First-principles data

| formula | space group | method | remark | incompressibility [GPa] | observed |
|---|---|---|---|---|---|
| Ba2SrTlO | #123 | HSE06 | - | 33 | - |
| Ni3Ge2 | Cmcm | r2SCAN | - | 166 | - |
| AuGa2 | Fm-3m | r2SCAN | - | 87 | - |
| Sc2ReSi2 | #127 | r2SCAN | - | 151 | - |
| Sr2GaAl | #11 | r2SCAN | - | 31 | - |
| ferroelectric LiNbO3 | - | LDA | - | 127 | bulk modulus 115.4 GPa (single crystal, 298 K, constant E, Reuss value from measured single-crystal elastic constants) |
| Ca2NiIn8 | #123 | r2SCAN | - | 52 | - |
| La3Fe2P2N3 | #139 | r2SCAN | - | 157 | - |
| NaFe(SO4)2 | C2/m | r2SCAN+U | - | 44 | - |
| CuBe2P2N5 | #20 | r2SCAN | - | 230 | - |
| Ca3ScPd4 | #123 | r2SCAN | - | 70 | - |
| Ta3Co10Ni2Ge | Fmmm | r2SCAN | - | 239 | - |
| Cs3SbBr6 | #84 | r2SCAN+rVV10 | - | 16 | - |
| BaOs4B4 | #86 | r2SCAN | - | 240 | - |
| AlGe2As | I-42d | r2SCAN+rVV10 | - | 68 | - |
| Hf5RuRh4 | #123 | r2SCAN | - | 194 | - |
| CsKPdCl4 | #47 | PET-MAD-S 1.6 (machine-learned potential) | - | 14 | - |
| La2CuSn6 | #38 | r2SCAN | - | 62 | - |
| CaSi2O5 | P-1 | r2SCAN | - | 136 | CaSi2O5 (titanite structure, A2/a, C2/c): bulk modulus 178.2 GPa (isothermal, high-pressure phase, K' fixed at 4, high-pressure X-ray diffraction) |
| KCdB3O6 | #15 | r2SCAN | - | 45 | - |
| ZrWS4 | #8 | GFN1-xTB (tight binding) | doubtful: it relaxed to a cell whose proportions differ from the given one's by over 8% | 54 | - |
| Li4Ba3Bi4 | #71 | r2SCAN+rVV10 | - | 32 | - |
| C7H6CuMo2N4O7 | #2 | r2SCAN+rVV10 | - | 36 | - |
| Ca2Ag3Zn | #8 | r2SCAN | - | 55 | - |